DFT results

| formula | space group | system | theory | result |
|---|---|---|---|---|
| triclinic TlCrH2Cl8 | P-1 | - | HSE06 | size of the largest magnetic moment inside any chromium atomic sphere 2.75 μ_B |
| rhombohedral Bi6TeO12 | R-3 | at T = 300 K | r²SCAN+rVV10 | wavenumber below which vibrational modes carry 50% of the heat current 38 cm^-1; wavenumber below which vibrational modes carry 90% of the heat current 120 cm^-1 |
| InSe/MoSe2 heterobilayer | - | - | r²SCAN+rVV10 with HSE06 band edges | conduction band offset Ec(InSe) − Ec(MoSe2) -0.227 eV |
| trigonal NiGeSbO6 | P-31c | - | r²SCAN+U | modulus of the germanium nuclear quadrupole coupling e²Qq/h 18.2 MHz; Ge NQR frequency ν_NQR (highest line) 2.94 MHz; principal EFG component Vzz at the Sb site 7.71 ×10²¹ V/m²; ηQ(Sb) 0.96; modulus of the antimony nuclear quadrupole coupling e²Qq/h 101 MHz; Sb NQR frequency ν_NQR (highest line) 27.0 MHz |